With DFT (r2SCAN), we obtain for hexagonal ScNi6In6 [P6/mmm, no. 191] a weight gain in the first step of aluminum uptake of 5.5 %.